Calculated properties

Task: estimate the PBEsol result for PbNbO3 (Pm-3m).
Answer: volume of the conventional unit cell 66.08 Å³, number of atoms in the cell 5 and volume per atom 13.22 Å³

Q: What does r²SCAN+rVV10 give for Mn3PSe8 (R-3m)?
A: The volume of the conventional unit cell (hexagonal axes) is 772.2 Å³ and the number of formula units Z is 3.

Q: What does PET-OMat-S (machine-learned potential) give for Rb2PbO3 (Cmc21)?
A: The volume of the conventional unit cell is 514.5 Å³ and the number of atoms in the cell is 24.

Q: What does r²SCAN+SOC give for BeHg3Te3S (R3m)?
A: The volume of the conventional unit cell (hexagonal axes, Z = 3) is 699.8 Å³.

Task: estimate the r²SCAN+rVV10 result for RbPd2S3 (R-3m).
Answer: volume of the conventional unit cell (hexagonal axes) 841.0 Å³ and number of atoms in the cell 36

Task: estimate the r2SCAN result for iridium tetrafluoride (Fdd2).
Answer: volume of the conventional unit cell (Z = 8) 512.0 Å³ and volume per atom 12.80 Å³

Task: estimate the r2SCAN result for In4N3As (P3m1).
Answer: volume of the conventional unit cell (Z = 1) 146.1 Å³

Q: What does MACE-MPA-0 (machine-learned potential) give for ZnY2O4 (Fd-3m)?
A: The volume of the conventional unit cell is 820.9 Å³ and the number of formula units Z is 8.

Q: What does r2SCAN give for Mg2La3Ag (P4/mmm)?
A: The volume of the conventional unit cell (Z = 1) is 180.6 Å³.

Q: What does PBEsol give for Ba3In2AsP3 (Cm)?
A: The volume of the conventional unit cell (Z = 2) is 519.0 Å³.

Task: estimate the optB88-vdW result for C15 HfNi2 (Fd-3m).
Answer: volume of the conventional unit cell 329.1 Å³ and number of formula units Z 8

Q: What does r2SCAN give for Ba8MgIn2 (Immm)?
A: The volume of the conventional unit cell (Z = 2) is 1035 Å³.

Q: What does PBE give for K2LiAlSb2 (Ibam)?
A: The volume of the conventional unit cell (Z = 4) is 734.4 Å³.

Task: estimate the PBEsol result for CaNb2O6 (P-31m).
Answer: volume of the conventional unit cell (Z = 1) 118.1 Å³ and volume per atom 13.13 Å³

Q: What does r2SCAN give for Ti4Zn (I4/mmm)?
A: The volume of the conventional unit cell (Z = 2) is 165.6 Å³.

Q: What does MACE-MPA-0 (machine-learned potential) give for Y7ScO4 (C2)?
A: The volume of the conventional unit cell is 469.0 Å³ and the number of formula units Z is 2.

Q: What does r2SCAN give for Cs3Li2PbF9 (P-3m1)?
A: The volume of the conventional unit cell (15 atoms) is 269.8 Å³ and the volume per atom is 17.99 Å³.

Task: estimate the PET-MAD-S 1.6 (machine-learned potential) result for Li2PdAl (F-43m).
Answer: volume of the conventional unit cell (Z = 4) 225.0 Å³

Task: estimate the r²SCAN+rVV10 result for Ra21Hg14Sb4 (Fmmm).
Answer: volume of the conventional unit cell (Z = 4) 6446 Å³

Q: What does MACE-MPA-0 (machine-learned potential) give for MoCoNiSi6 (I4mm)?
A: The volume of the conventional unit cell is 249.2 Å³, the number of atoms in the cell is 18 and the volume per atom is 13.84 Å³.

Q: What does r2SCAN give for Ca3VN3 (Cmcm)?
A: The volume of the conventional unit cell (28 atoms) is 443.0 Å³.

Q: What does LDA give for CsLaTe2 (R-3m)?
A: The volume of the conventional unit cell (hexagonal axes, 12 atoms) is 488.5 Å³.

Q: What does r²SCAN+D3(BJ) give for Li2NaTaS4 (P-42m)?
A: The volume of the conventional unit cell is 243.5 Å³ and the number of atoms in the cell is 8.

Task: estimate the r2SCAN result for Ti7InAl2B8Sb (P3m1).
Answer: volume of the conventional unit cell 238.1 Å³ and number of atoms in the cell 19